DFT results

Within r2SCAN meta-GGA, Ba<sub>3</sub>SiO (#74) (3 GPa) is found to have a lowest optical phonon at the zone centre (negative if imaginary) of 10.63 cm⁻¹.
phosphonium bromide (#129) (applied [100]–[001] shear of +1.5%) was studied in MACE-MPA-0+D3(BJ) (machine-learned potential), where its lowest optical phonon at the zone centre (negative if imaginary) equals 70.71 cm⁻¹.